First-principles data

At the r²SCAN level, MgPd4Pt4 [I4/mmm] shows a computed band gap with SOC of 0.00 eV.

According to r²SCAN, Ba2AlNbO6 [Fm-3m] has a minimum Al–O interatomic distance of 1.97 Å, a minimum Nb–O interatomic distance of 2.01 Å and a minimum Ba–O interatomic distance of 2.82 Å.

According to HSE, Cs4OsO4 [I4/m] has a computed VBM–CBM gap of 2.24 eV.

According to HSE, InAlS3 [Pm-3m] (remark: doubtful) has a N(E) within ~0.2 eV of EF of 0.534 states/eV per atom.

According to r2SCAN+rVV10, monolayer ZrSe2 on In(101) has an unrelaxed work of adhesion of 0.546 J m⁻², an interfacial spacing of 2.984 Å, a work function Φ of the contact of 3.930 eV and a vacuum level shift on adding the 2D layer of 1.118 eV.

According to GGA-PBEsol, In4Ga3P3As4 [R3m] (at 6 GPa) has a cell volume per atom of 22.8 Å3/atom.

At the PET-MAD-S 1.6 (machine-learned potential) level, NiAs-type ScTe [P63/mmc] (-1.5% strain applied along the [11-20] axis) shows a lowest Γ-point phonon frequency excluding acoustic modes (imaginary reported as negative) of 119.3 cm⁻¹.

According to r²SCAN, ScNiRhIr [Pmmm] has a G-modulus of 96.1 GPa, a Young's modulus of 250 GPa, a Poisson's ratio ν of 0.30, a D_calc of 11.7 g/cm³, an incompressibility K of 209 GPa and an elastic anisotropy index Aᵁ of 0.82.

According to r2SCAN+U shifted to the HSE06 gap, FeCr2TiO6 [P1] has a refractive index n (λ → ∞) of 2.36, a high-frequency dielectric constant ε∞ of 5.56, an index of refraction at 589 nm of 2.55, a birefringence Δn at long wavelengths of 0.077, an optical birefringence at 589 nm of 0.197 and a photon energy at which the direct absorption coefficient reaches 1 μm⁻¹ of 2.23 eV.

According to HSE, the (010) surface of K2ThAu2Te4 [C2/m] (9.1 Å film) has an average nearest-neighbor distance of 2.860 Å, a slab thickness d between the centres of the outermost atoms of 7.779 Å and a shortest interatomic contact of 2.589 Å.

At the revTPSS level, LaCl2I [P21/m] (remark: doubtful: it includes the strain energy of another functional's geometry) shows a heat of formation of -2.23 eV/atom.

According to MS-PBEl, RbCuS [I4/mmm] (initial symmetry I-4m2) has a cell volume per atom of 34.8 Å3/atom.